Task: estimate the r2SCAN meta-GGA result for ZnCoSc2C (No. 123).
Answer: 3d-projected electron count per Sc site in the occupied bands 2.0, normalized first moment of the occupied Sc 3d projected density of states about EF -2.32 eV, 3d-projected electron count per Co site in the occupied bands 7.6, normalized first moment of the occupied Co 3d projected density of states about EF -2.68 eV, 3d-projected electron count per Zn site in the occupied bands 9.9 and normalized first moment of the occupied Zn 3d projected density of states about EF -7.44 eV

Q: What does r2SCAN meta-GGA give for NpMnBa2S6 (No. 12)?
A: The 5p-projected electron count per Ba site in the occupied bands is 6.0, the occupied Ba 5p band center relative to the valence band maximum is -12.53 eV, the 3d-projected electron count per Mn site in the occupied bands is 5.3, the occupied Mn 3d band center relative to the valence band maximum is -3.04 eV, the 6d-projected electron count per Np site in the occupied bands is 2.8 and the 5f-projected electron count per Np site in the occupied bands is 4.0.

Q: What does r2SCAN meta-GGA give for Ag7NbS6 (P1)?
A: The 4d-projected electron count per Ag site in the occupied bands is 9.8, the occupied Ag 4d band center relative to the valence band maximum is -3.65 eV, the 4d-projected electron count per Nb site in the occupied bands is 3.9, the 3p-projected electron count per S site in the occupied bands is 4.7 and the occupied S 3p band center relative to the valence band maximum is -3.06 eV.

Task: estimate the r2SCAN meta-GGA result for Ga3CuSc4 (No. 166).
Answer: 3d-projected electron count per Sc site in the occupied bands 1.9, normalized first moment of the occupied Sc 3d projected density of states about EF -1.89 eV, 3d-projected electron count per Cu site in the occupied bands 9.7, normalized first moment of the occupied Cu 3d projected density of states about EF -3.17 eV, 4s-projected electron count per Ga site in the occupied bands 1.2 and normalized first moment of the occupied Ga 4s projected density of states about EF -6.69 eV

Task: estimate the r2SCAN meta-GGA result for In2Pd2Rh4C (No. 123).
Answer: 4d-projected electron count per Rh site in the occupied bands 8.1, normalized first moment of the occupied Rh 4d projected density of states about EF -2.49 eV, 4d-projected electron count per Pd site in the occupied bands 9.3, normalized first moment of the occupied Pd 4d projected density of states about EF -2.70 eV, 5s-projected electron count per In site in the occupied bands 1.1 and normalized first moment of the occupied In 5s projected density of states about EF -6.26 eV

Task: estimate the r2SCAN+U result for MnRhTeO6 (P-31c).
Answer: 3d-projected electron count per Mn site in the occupied bands 5.0, normalized first moment of the occupied Mn 3d projected density of states about EF -2.96 eV, 4d-projected electron count per Rh site in the occupied bands 7.0, normalized first moment of the occupied Rh 4d projected density of states about EF -2.99 eV, 5s-projected electron count per Te site in the occupied bands 0.8 and normalized first moment of the occupied Te 5s projected density of states about EF -10.39 eV

Task: estimate the r2SCAN meta-GGA result for AgTaZr2 (No. 47).
Answer: 4d-projected electron count per Zr site in the occupied bands 3.1, normalized first moment of the occupied Zr 4d projected density of states about EF -1.69 eV, 5d-projected electron count per Ta site in the occupied bands 4.0, normalized first moment of the occupied Ta 5d projected density of states about EF -1.60 eV, 4d-projected electron count per Ag site in the occupied bands 9.7 and normalized first moment of the occupied Ag 4d projected density of states about EF -5.39 eV

Task: estimate the r2SCAN meta-GGA result for cubic Laves phase Ni2Zr.
Answer: 4d-projected electron count per Zr site in the occupied bands 3.2, normalized first moment of the occupied Zr 4d projected density of states about EF -2.71 eV, 3d-projected electron count per Ni site in the occupied bands 8.8 and normalized first moment of the occupied Ni 3d projected density of states about EF -2.34 eV

Task: estimate the r2SCAN+rVV10 result for PdHgK2Br6 (No. 14).
Answer: 4p-projected electron count per Br site in the occupied bands 5.5 and occupied Br 4p band center relative to the valence band maximum -2.30 eV

Q: What does r2SCAN meta-GGA give for Ga12Ni7La2 (No. 174)?
A: The 5d-projected electron count per La site in the occupied bands is 2.3, the normalized first moment of the occupied La 5d projected density of states about EF is -2.82 eV, the 4f-projected electron count per La site in the occupied bands is 0.2, the normalized first moment of the occupied La 4f projected density of states about EF is -1.78 eV, the 3d-projected electron count per Ni site in the occupied bands is 8.9 and the normalized first moment of the occupied Ni 3d projected density of states about EF is -2.08 eV.

Task: estimate the r2SCAN meta-GGA result for U2FeS5 (No. 15).
Answer: 3d-projected electron count per Fe site in the occupied bands 6.3, occupied Fe 3d band center relative to the valence band maximum -3.47 eV, 6d-projected electron count per U site in the occupied bands 2.3, 5f-projected electron count per U site in the occupied bands 2.9, occupied U 5f band center relative to the valence band maximum -0.74 eV and 3p-projected electron count per S site in the occupied bands 4.5

Task: estimate the r2SCAN+rVV10 result for Ag2TlNaTe2 (No. 164).
Answer: 6s-projected electron count per Tl site in the occupied bands 2.0, occupied Tl 6s band center relative to the valence band maximum -5.04 eV, 6p-projected electron count per Tl site in the occupied bands 1.2, 4d-projected electron count per Ag site in the occupied bands 9.9, occupied Ag 4d band center relative to the valence band maximum -4.29 eV and 5s-projected electron count per Te site in the occupied bands 1.8

Task: estimate the r2SCAN meta-GGA result for Sn2CuMgP4 (No. 82).
Answer: 3d-projected electron count per Cu site in the occupied bands 9.6, normalized first moment of the occupied Cu 3d projected density of states about EF -2.72 eV, 5s-projected electron count per Sn site in the occupied bands 1.3, normalized first moment of the occupied Sn 5s projected density of states about EF -7.98 eV, 5p-projected electron count per Sn site in the occupied bands 2.2 and 3p-projected electron count per P site in the occupied bands 4.0

Task: estimate the r2SCAN meta-GGA result for Al3CuMn2 (No. 123).
Answer: 3d-projected electron count per Mn site in the occupied bands 5.8, normalized first moment of the occupied Mn 3d projected density of states about EF -2.39 eV, 3d-projected electron count per Cu site in the occupied bands 9.7, normalized first moment of the occupied Cu 3d projected density of states about EF -4.21 eV, 3p-projected electron count per Al site in the occupied bands 2.5 and normalized first moment of the occupied Al 3p projected density of states about EF -4.04 eV

Task: estimate the r2SCAN+rVV10 result for BiBa5I5 (No. 12).
Answer: 5p-projected electron count per I site in the occupied bands 5.7 and normalized first moment of the occupied I 5p projected density of states about EF -5.29 eV

Q: What does r2SCAN+U give for Sn2FeF6 (No. 14)?
A: The 2p-projected electron count per F site in the occupied bands is 5.7 and the occupied F 2p band center relative to the valence band maximum is -5.18 eV.

Q: What does r2SCAN meta-GGA give for Sc4GePSe2 (P2/m)?
A: The 3p-projected electron count per P site in the occupied bands is 4.1, the normalized first moment of the occupied P 3p projected density of states about EF is -3.42 eV, the 4p-projected electron count per Se site in the occupied bands is 4.8 and the normalized first moment of the occupied Se 4p projected density of states about EF is -4.61 eV.

Task: estimate the r2SCAN meta-GGA result for Y3MnGa3 (C2/m).
Answer: 4d-projected electron count per Y site in the occupied bands 2.0, normalized first moment of the occupied Y 4d projected density of states about EF -1.60 eV, 3d-projected electron count per Mn site in the occupied bands 5.5, normalized first moment of the occupied Mn 3d projected density of states about EF -3.03 eV, 4s-projected electron count per Ga site in the occupied bands 1.2 and normalized first moment of the occupied Ga 4s projected density of states about EF -6.26 eV

Task: estimate the r2SCAN+rVV10 result for IrTeSe (P3m1).
Answer: 4p-projected electron count per Se site in the occupied bands 4.3 and normalized first moment of the occupied Se 4p projected density of states about EF -3.60 eV

Task: estimate the r2SCAN meta-GGA result for AlY3S6 (No. 36).
Answer: 4d-projected electron count per Y site in the occupied bands 1.7, 3p-projected electron count per Al site in the occupied bands 1.6, 3p-projected electron count per S site in the occupied bands 4.8 and occupied S 3p band center relative to the valence band maximum -1.96 eV

Q: What does r2SCAN meta-GGA give for Al6RuCo5 (No. 65)?
A: The 3d-projected electron count per Co site in the occupied bands is 8.1, the normalized first moment of the occupied Co 3d projected density of states about EF is -1.78 eV, the 4d-projected electron count per Ru site in the occupied bands is 7.7, the normalized first moment of the occupied Ru 4d projected density of states about EF is -2.68 eV, the 3p-projected electron count per Al site in the occupied bands is 2.2 and the normalized first moment of the occupied Al 3p projected density of states about EF is -4.22 eV.

Q: What does r2SCAN meta-GGA give for Ga2PtRhCa (No. 119)?
A: The 4d-projected electron count per Rh site in the occupied bands is 8.5, the normalized first moment of the occupied Rh 4d projected density of states about EF is -2.40 eV, the 5d-projected electron count per Pt site in the occupied bands is 9.0, the normalized first moment of the occupied Pt 5d projected density of states about EF is -3.67 eV, the 4s-projected electron count per Ga site in the occupied bands is 1.3 and the normalized first moment of the occupied Ga 4s projected density of states about EF is -6.93 eV.

Task: estimate the r2SCAN meta-GGA result for Ir2Nb2La (No. 139).
Answer: 5d-projected electron count per Ir site in the occupied bands 7.8 and normalized first moment of the occupied Ir 5d projected density of states about EF -3.75 eV

Q: What does r2SCAN+U+rVV10 give for VLiRb2I6 (No. 12)?
A: The 4p-projected electron count per Rb site in the occupied bands is 6.0, the occupied Rb 4p band center relative to the valence band maximum is -10.07 eV, the 3d-projected electron count per V site in the occupied bands is 3.5, the occupied V 3d band center relative to the valence band maximum is -1.81 eV, the 5p-projected electron count per I site in the occupied bands is 5.5 and the occupied I 5p band center relative to the valence band maximum is -1.52 eV.

Q: What does r2SCAN meta-GGA give for Pt2CoV (No. 123)?
A: The 3d-projected electron count per V site in the occupied bands is 3.8, the normalized first moment of the occupied V 3d projected density of states about EF is -2.38 eV, the 3d-projected electron count per Co site in the occupied bands is 7.7, the normalized first moment of the occupied Co 3d projected density of states about EF is -2.59 eV, the 5d-projected electron count per Pt site in the occupied bands is 8.9 and the normalized first moment of the occupied Pt 5d projected density of states about EF is -4.32 eV.

Task: estimate the r2SCAN meta-GGA result for AlGa6Pd (No. 12).
Answer: 4d-projected electron count per Pd site in the occupied bands 9.2, normalized first moment of the occupied Pd 4d projected density of states about EF -4.24 eV, 4s-projected electron count per Ga site in the occupied bands 1.1, normalized first moment of the occupied Ga 4s projected density of states about EF -6.29 eV, 4p-projected electron count per Ga site in the occupied bands 2.0 and normalized first moment of the occupied Ga 4p projected density of states about EF -3.88 eV

Task: estimate the r2SCAN+rVV10 result for C8H6N2O4 (No. 20).
Answer: 2p-projected electron count per C site in the occupied bands 2.5, occupied C 2p band center relative to the valence band maximum -5.30 eV, 1s-projected electron count per H site in the occupied bands 0.6, occupied H 1s band center relative to the valence band maximum -6.25 eV, 2p-projected electron count per O site in the occupied bands 4.5 and occupied O 2p band center relative to the valence band maximum -4.29 eV

Q: What does r2SCAN meta-GGA give for Ca5MnN5 (Pbcm)?
A: The 3d-projected electron count per Mn site in the occupied bands is 5.1, the occupied Mn 3d band center relative to the valence band maximum is -3.61 eV, the 2p-projected electron count per N site in the occupied bands is 4.6 and the occupied N 2p band center relative to the valence band maximum is -2.46 eV.

Q: What does r2SCAN meta-GGA give for ZnCu2La2 (No. 15)?
A: The 5d-projected electron count per La site in the occupied bands is 2.6, the normalized first moment of the occupied La 5d projected density of states about EF is -1.91 eV, the 4f-projected electron count per La site in the occupied bands is 0.2, the normalized first moment of the occupied La 4f projected density of states about EF is -1.50 eV, the 3d-projected electron count per Cu site in the occupied bands is 9.7 and the normalized first moment of the occupied Cu 3d projected density of states about EF is -3.33 eV.

Task: estimate the r2SCAN meta-GGA result for Ru5W2TiB2 (No. 127).
Answer: 2p-projected electron count per B site in the occupied bands 2.5 and normalized first moment of the occupied B 2p projected density of states about EF -5.39 eV

Task: estimate the r2SCAN+rVV10 result for In4MgY3Te8 (No. 166).
Answer: 4d-projected electron count per Y site in the occupied bands 1.9, 5s-projected electron count per In site in the occupied bands 1.8, normalized first moment of the occupied In 5s projected density of states about EF -3.44 eV, 5p-projected electron count per In site in the occupied bands 1.2, 5s-projected electron count per Te site in the occupied bands 1.7 and normalized first moment of the occupied Te 5s projected density of states about EF -11.01 eV

Task: estimate the r2SCAN+U result for MnSr2AsO6 (No. 87).
Answer: 3d-projected electron count per Mn site in the occupied bands 4.9, occupied Mn 3d band center relative to the valence band maximum -3.83 eV, 4s-projected electron count per As site in the occupied bands 0.6, occupied As 4s band center relative to the valence band maximum -10.01 eV, 4p-projected electron count per As site in the occupied bands 1.1 and occupied As 4p band center relative to the valence band maximum -6.30 eV